First-principles data

| Formula | Symmetry | Functional | Remark | Result |
|---|---|---|---|---|
| VWSe2Te2 | P3m1 | LDA | another spin order may be lower | total spin moment per formula unit 0.76 μB |
| KGeBrF₂ | P2₁ | r2SCAN+rVV10 | - | magnetic moment per formula unit 0.00 μB |